First-principles data

* VPS3 bilayer: r2SCAN+rVV10 (remark: this method failed a lab check: work of separation) work of separation 0.261 J/m²
* 2H-AgFeO2 in P6_3/mmc, no. 194: HSE06, on the structure from r2SCAN+U, of the electrons alone, at long wavelengths n (HSE06) 2.474, birefringence at the HSE06 level 0.132
* ZnAs in Pbca: hybrid DFT (HSE06) magnetic moment per atom 0.00 μB/atom
* BaTi2O5 in C2: DFT (r2SCAN) ρ 5.09 g/cc, formation energy with respect to competing phases 5 meV atom⁻¹, cohesive energy (E_coh) 6.59 eV/atom [experiment: density 5.2 g/cm³ (monoclinic, single crystal)]
* Cs2BaPu3O12 in P-1, no. 2: r2SCAN+U formation energy -2.57 eV/atom
* AuCrS2 in R-3m, no. 166, at a temperature of 600 K: DFT (r2SCAN) frequency at 50% cumulative lattice thermal conductivity for 100 nm grains 102 cm-1, frequency at 90% cumulative lattice thermal conductivity for 100 nm grains 222 cm-1
* RbY2TlSe4 in P-6m2, no. 187, -1% biaxial strain parallel to (11-20): hybrid DFT (HSE06) a 4.163 angstrom, lattice parameter c 15.59 angstrom, ρ 5.516 g/cc, mean nearest-neighbour distance 2.986 angstrom, d_min(Se–first shell) 2.864 angstrom, longest Se–neighbour distance in the first coordination sphere 2.879 angstrom
* InAu2SbBi2, film, in (11-20) orientation,, thickness t ≈ 9 Å (ordered-cell indices): DFT (PBEsol) a 8.174 angstrom, cell parameter along the b axis 8.646 angstrom, mean nearest-neighbour distance 2.815 angstrom, out-of-plane distance between the outermost atoms 7.303 angstrom
* Ti3Ru2Pt in P4/mmm, no. 123: DFT (r2SCAN) interband ε2 at 3 eV 27, interband ε2 at 5 eV 13
* BaScSe2F in P4/mmm, no. 123: DFT (r2SCAN) first moment of the normalized barium partial phonon density of states 75 cm-1, first moment of the normalized scandium partial phonon density of states 223 cm-1, first moment of the normalized selenium partial phonon density of states 128 cm-1, first moment of the normalized fluorine partial phonon density of states 239 cm-1
* Pb2HfF8 in C2/m, no. 12, (20-1) slab: r2SCAN+rVV10 surface energy σ 0.33 J/m²
* ZrPd12In3 in P4/mmm, no. 123: DFT (r2SCAN) principal component of the electric field gradient at the zirconium site -0.01 ×10²¹ V/m²
* PdF5 in C2/c, no. 15: r2SCAN+rVV10 electron DOS mass mde 11 m0, conduction-band effective DOS at room temperature 8.6e+20 per cm³, E(next same-spin CB) − E(lowest CB) 0.00 eV, energy separation to the opposite-spin conduction band minimum 0.50 eV, hole effective mass 6.8 m0, density of states effective mass of holes 9.8 m0
* Y4PtZn in F-43m, no. 216: DFT (r2SCAN) 4d-projected local density of states at the Fermi level per eV per yttrium atom 0.81, 5d-projected local density of states at the Fermi level per eV per platinum atom 0.13, 3d-projected local density of states at the Fermi level per eV per zinc atom 0.010
* C7H9CuNO7P2 in P-1: r2SCAN+rVV10 stiffness matrix element C44 11.8 GPa, stiffness matrix element C55 19.8 GPa, stiffness matrix element C66 20.3 GPa, stiffness matrix element C14 5.5 GPa, stiffness matrix element C15 -4.9 GPa, stiffness matrix element C16 2.1 GPa
* In4Ga in P4/nbm, no. 125: DFT (r2SCAN) formation energy 0.01 eV/atom
* Mg2Ti2Pd in I4/mmm, no. 139: DFT (r2SCAN) (remark: without LO-TO splitting) maximum zone-center phonon frequency (no LO-TO splitting) 260 cm-1
* Li3YSb2 in P-3m1, no. 164: DFT (r2SCAN) volume 21.3 Å^3/atom
* Li2MnSnSe4 in I-4, no. 82, -1.5% biaxial strain parallel to (110): DFT (r2SCAN) volume 25.1 Å^3/atom
* Sn6As2Te3S in C2/m: hybrid DFT (HSE06) calculated band-gap energy 0.00 eV
* hexagonal Gd2O2S in P-3m1, no. 164: DFT (r2SCAN) me* (∥ ab) 1.1 m0, effective mass of electrons along the crystallographic c axis 1.2 m0
* CsHg2 in Imma, no. 74: DFT (r2SCAN) density of electronic states at εF 0.65 per eV per atom
* NaFe2Mo3O12 in P-1, no. 2: r2SCAN+U CBM effective mass 9.80 m0
* Rb2PdBr3F in Amm2, no. 38: r2SCAN+rVV10 principal component of the electric field gradient at the rubidium site 2.69 ×10²¹ V/m², asymmetry parameter of the electric field gradient at Rb 0.56, magnitude of e²qQ/h at the Rb site 8.68 MHz, Rb NQR frequency ν_NQR (highest line) 4.56 MHz, principal component of the electric field gradient at the fluorine site 12.0 ×10²¹ V/m², asymmetry parameter of the electric field gradient at F 0.17